We ran r2SCAN with HSE06 band edges on O-site F in chernovite (YAsO4) (defect formation energy minimized over growth conditions) (remark: further charges may be stable) and found that its formation energy (charge +1, Fermi level at VBM) is -1.78 eV, its formation energy (charge 0, Fermi level at VBM) is 1.90 eV and its formation energy (charge -1, Fermi level at VBM) is 5.39 eV. We ran SOGGA11 on rhombohedral Co3Pd2 (R-3m) (ferromagnetic order) and found that its electronic density of states near the Fermi level (within about 0.4 eV) is 1.156 states/eV per atom, its DOS spin polarization near E_F is -62.61 % and its highest spin moment of any atom is 1.866 Bohr magnetons. When C2H7N9O3 (P-1) is calculated with r2SCAN+rVV10, the V/N is 8.7 A^3/atom. We ran r2SCAN+U on monoclinic K2Co2PtO6 (C2/m) and found that its electron effective mass at 7° from the a axis is 1.4 m0, its m_e* along b is 1.8 m0 and its electron effective mass at 7° from the normal to the ab plane is 3.1 m0. When Ta2GaC MAX phase (+2.25% axial strain in the [1-100] direction) is calculated with PBEsol, the calculated bandgap is 0.00 eV. We ran r2SCAN on LaRhF6 (R-3) and found that its mean Bader effective charge Q_B of La is 2.41 e, its mean Bader effective charge Q_B of Rh is 1.71 e and its mean Bader effective charge Q_B of F is -0.69 e. When cubic Ti3TaRe4 (Im-3m) is calculated with r2SCAN, the V/N is 15.3 A^3/atom. When rhombohedral PtTe (R-3m) (+1.2% axial strain in the [1-100] direction) is calculated with rVV10, the electronic density of states near the Fermi level (within about 0.2 eV) is 0.515 states/eV per atom, the average Fermi velocity is 7.321 10⁵ m/s, the strain energy E_s is 0.858 meV atom⁻¹ and the stress along the uniaxial loading direction (positive for tension) is 0.918 GPa. We ran r2SCAN+rVV10 with HSE06 band edges on BeTe(110) (F-43m)/Ga2AsP(100) (P-4m2) [zincblende (110)], fit 3 (remark: this method missed its lab check) and found that its valence band offset (film relative to the substrate) is -0.15 eV and its conduction band offset (film relative to the substrate) is 0.47 eV. We ran r2SCAN+rVV10 on AgAlSe2(101) (I-42d) on CuInSe2(101) (I-42d) and found that its work per unit area to separate the interface into two free surfaces is 1.13 J/m², its closest atomic contact across the interface is 2.40 Å and its interfacial dipole is 0.101 eV. When Ca2Sn3 (Cmce) is calculated with r2SCAN, the formation enthalpy is -0.49 eV atom⁻¹. When Ta6Ni16Si7 G phase is calculated with r2SCAN, the total DOS at the Fermi energy calculated with SOC is 0.60 per eV per atom and the cohesive energy including spin-orbit coupling is 5.82 eV atom⁻¹. When orthorhombic Nb6GaSn (Amm2) is calculated with r2SCAN, the bulk modulus B is 169 GPa. When trigonal CaZnSnF6 (P312) is calculated with r2SCAN, the bulk modulus B is 63 GPa. When tetragonal Sr2CaZn (P4/mmm) is calculated with r2SCAN, the elastic stiffness C11 is 39.4 GPa, the elastic stiffness C12 is 6.8 GPa, the elastic stiffness C13 is 11.8 GPa, the elastic stiffness C33 is 31.1 GPa, the elastic stiffness C44 is 13.4 GPa and the elastic stiffness C66 is 10.9 GPa. When monoclinic ZrS3 (P21/m) is calculated with LDA, the maximum phonon frequency at Γ with the non-analytical term correction is 509 cm⁻¹.